Calculated properties

With DFT-r2SCAN, we obtain for LaY5Au4 (P4/mmm, tetragonal) a shear modulus of 29.9 GPa, a Young's modulus of 77.4 GPa, a Poisson ratio of 0.29, a density of 8.87 g/cm³, a hydrostatic bulk modulus of 62.1 GPa and a universal anisotropy index of 0.06.

With DFT-r2SCAN, we obtain for Cu4AgAu5 (P4/mmm) an interband ε2 (0.5 eV) of 22, an interband ε2 (0.75 eV) of 14, an interband ε2 (1 eV) of 7.1, an interband ε2 (1.25 eV) of 3.3, an interband ε2 (1.5 eV) of 2.0 and an interband ε2 (2 eV) of 5.7.